Computed values

GeAs2Se4 in R-3m; rev-vdW-DF2; magnetic moment: 0.00 μB/formula unit
WOsB4 in P-6m2; r²SCAN; magnetic moment: 0.00 μB per formula unit